- NaGeN (space group P63mc): r²SCAN+rVV10 cell volume (6 atoms) 84.72 Å³
- β-AgMgSb: DFT (r2SCAN) unit cell volume 133.1 Å³, number of atoms in the cell 6